| crystal | symmetry | theory | remark | formation energy [eV per atom] | experiment |
|---|---|---|---|---|---|
| Zr$_2$NbVN$_4$ | #25 | DFT-LDA | doubtful: it includes the strain energy of another functional's geometry | -1.92 | - |
| ordered Na$_{0.5}$Li$_{0.5}$CaF$_3$ | #146 | r2SCAN meta-GGA | - | -3.69 | - |
| Dy$_2$O$_3$ (dysprosium(III) oxide) | #206 | PBE+D3 | - | -3.65 | formation enthalpy = -1866.6 kJ/mol, or -3.8693 eV/atom (298 K) |
| ordered Al$_{0.5}$Ga$_{0.5}$As$_{0.5}$Sb$_{0.5}$ | #9 | r2SCAN-L | - | -0.36 | - |